compound	symmetry	theory	heat of formation [eV/atom]
CuAg₁₆Ca₇Se₁₆	Cm	r2SCANh	-0.91
Cu₂BaGeS₄	P3₁21	HSEsol	-1.00